Task: estimate the r2SCAN result for CaF8LuNa2 in I-4m2, #119.
Answer: density of states at the Fermi level 0.54 per eV per atom

Q: What does r2SCAN+rVV10 give for ClLi3Se3Te in R3m, #160?
A: The VB1–VB2 splitting is 0.29 eV.

Task: estimate the r2SCAN result for HfZr2Cu in Cmcm.
Answer: cell volume per atom 20.1 Å^3/atom

Q: What does r2SCAN give for La2W2O9 in P-1 (at 600 K)?
A: The 50% thermal conductivity accumulation frequency at 100 nm grain size is 58 cm^-1 and the 90% thermal conductivity accumulation frequency at 100 nm grain size is 427 cm^-1.

Q: What does rVV10 give for NiC2N2SeS in Cm (-1.5% uniaxial strain along [010])?
A: The softest optical mode frequency at q = 0 (negative if unstable) is 104.5 cm^-1.

Q: What does r2SCAN+rVV10 give for Cs3Nd2PrTe6 in C2/m, #12 (remark: 4f levels left out)?
A: The E_above_hull is 0.0 meV per atom, the ρ_calc is 5.34 g/cm^3 and the ΔEf with SOC is -1.673 eV/atom.

Q: What does r2SCAN+rVV10 give for amorphous Al50Ta50 oxide (remark: a learned potential made the glass)?
A: The density d is 5.92 g/cm^3.

Task: estimate the r2SCAN+rVV10 result for CuHfInTe3 in Cmcm, #63.
Answer: DOS at the Fermi level (SOC included) 0.017 per eV per atom

Q: What does HSE06 give for GdI2O2Pm in P4mm, #99 (remark: 4f levels left out)?
A: The calculated Eg is 4.54 eV.

Task: estimate the r2SCAN+rVV10 result for BaGa2Se2Te2 in Cccm, #66.
Answer: VB1–VB2 splitting 0.21 eV

Task: estimate the r2SCAN result for Mg5Rh2 in Ibam, #72.
Answer: enthalpy of formation -0.33 eV/atom

Task: estimate the r2SCAN result for AlCo2Ir2Ti2Zn in P-4m2, #115.
Answer: d ln μ/d ln V of the magnetic moment μ 1.89 and B 202 GPa

Task: estimate the r2SCAN result for NiSn6Sr2 in P-3m1, #164.
Answer: elastic tensor component C11 64.7 GPa, elastic tensor component C12 22.9 GPa, elastic tensor component C13 29.8 GPa, elastic tensor component C33 91.4 GPa, elastic tensor component C44 20.8 GPa and elastic tensor component C14 -2.4 GPa

Q: What does r2SCAN+rVV10 give for C10H13Cl2N3O4 in P-1, #2?
A: The hole effective mass mh* at 9° to the [1−10] axis is 4.5 m₀, the hole effective mass at 12° from the c* axis is 14 m₀ and the hole effective mass mh* at 13° to the [110] axis is 31 m₀.

Q: What does r2SCAN give for AsB2Hf2Ru5 in P4/mbm, #127?
A: The lightness (L*) is 76, the CIELAB red-green coordinate a* is 0.00, the CIELAB b* is 0.00 and the chroma C* is 0.00.

Q: What does r2SCAN give for F8HfPd2 in C2/m, #12 (remark: without LO-TO splitting)?
A: The highest optical phonon frequency at Γ is 625 cm^-1.

Task: estimate the r2SCAN result for beta-O9P2Zr2 (at 300 K).
Answer: κL 5.5 W/(m K), κ_lat without phonon-isotope scattering 5.6 W/(m K), κ_lat (grain size 100 nm) 4.0 W/(m K), thermal diffusivity due to phonons 2.7 mm²/s, isochoric volumetric heat capacity 2.07 MJ/(m³ K) and heat-capacity-weighted anharmonic linewidth-to-frequency ratio in percent 2.1
In experiments on it, the thermal conductivity is 4.01 W/(m K) (β, ceramic, 298 K, about 96% dense).

Task: estimate the r2SCAN result for CGaV3 in Cmcm, #63.
Answer: phonon free energy Fph(50 K) 59 meV per atom, phonon free energy Fph(100 K) 57 meV per atom, phonon free energy Fph(200 K) 48 meV per atom, phonon free energy Fph(298 K) 30 meV per atom, phonon free energy Fph(600 K) -63 meV per atom and phonon free energy Fph(1000 K) -243 meV per atom

Task: estimate the GFN1-xTB (tight binding) result for Ga4P2SbAs in Cm (1 + 1 superlattice).
Answer: polycrystalline transverse sound velocity 2.614 km/s and θD from the mean sound velocity 299.6 K

Task: estimate the PBEsol result for Ga2S2Te in Cc, #9.
Answer: K0 28 GPa

Task: estimate the r2SCAN result for MgO3Si in R-3, #148 (no spin).
Answer: enthalpy of formation -2.93 eV/atom
As measured, MgO3Si (enstatite (orthorhombic), Pbca) has a formation enthalpy of -1545.6 kJ/mol (298.15 K).

Q: What does rVV10 give for PTeU in I4/mmm, #139 (remark: doubtful: it includes the strain energy of another functional's geometry)?
A: The enthalpy of formation is -0.72 eV/atom.

Task: estimate the r2SCAN+rVV10 result for Y2Se in P-3m1 (remark: metallic, and in good metals electrons carry most of the heat).
Answer: bulk-to-shear modulus ratio 1.62, longitudinal acoustic velocity 4.71 km/s, S-wave velocity VS 2.74 km/s, Debye velocity 3.04 km/s, characteristic Debye temperature Θ 299 K and κ_min 0.62 W/(m K)

Task: estimate the r2SCAN + spin-orbit coupling result for Sb2S3 in P21/c.
Answer: intrinsic thermopower along the second most conductive direction at 900 K -203 uV/K

Task: estimate the r2SCAN result for Ag3Al5 in C2/m, #12.
Answer: enthalpy of formation 0.00 eV/atom

Q: What does r2SCAN give for Mn2Ni3Pt2 in C2/m, #12?
A: The number of electrons in occupied 3d states per Mn atom is 5.5, the barycentre of the filled part of the Mn 3d band referenced to the Fermi energy is -3.08 eV, the number of electrons in occupied 3d states per Ni atom is 8.8, the barycentre of the filled part of the Ni 3d band referenced to the Fermi energy is -1.76 eV, the number of electrons in occupied 5d states per Pt atom is 9.1 and the barycentre of the filled part of the Pt 5d band referenced to the Fermi energy is -3.88 eV.

Task: estimate the r2SCAN+rVV10 and r2SCAN result for Br6CdK4 in R-3c, #167.
Answer: strongest infrared line wavenumber 101 cm^-1, maximum IR mode intensity 222 km/mol, summed IR intensity ΣI_IR 881 km/mol and highest polar LO phonon frequency 183 cm^-1

Task: estimate the r2SCAN result for a (103)-oriented surface of Lu3Sb2Se in Immm, #71.
Answer: specific surface energy 0.57 J/m2

Q: What does r2SCAN+rVV10 give for CrHfO7Ti in R-3m, #166?
A: The cell volume per atom is 14.1 Å^3/atom.

Q: What does HSE06 give for a hafnium substitutional on silicon next to a lithium interstitial defect in α-quartz O2Si (remark: the host may rearrange around Hf_Si–Li_i(-1))?
A: The metastable ε(0/-) − Ev is 5.98 eV and the metastable Ec − ε(0/-) is 1.80 eV.

Q: What does r2SCAN+rVV10 with HSE06 band edges give for a dysprosium substitutional on lithium in Cl6LiNb in R-3, #148 (in the growth that favours it most) (remark: further charges may be stable; The perfect crystal gains by a distortion that a defect or a carrier set off in another calculation, so it is probably unstable at 0 K, and these numbers are for the undistorted form)?
A: The formation energy for EF in the middle of the band gap is -1.53 eV.

Q: What does r2SCAN+U shifted to the HSE06 gap give for Sr3NiRhO6 in R-3c?
A: The threshold energy for direct absorption of 10 per micrometer is 1.55 eV and the ideal solar cell efficiency for a 0.5 μm thick absorber with direct absorption only is 23.8 %.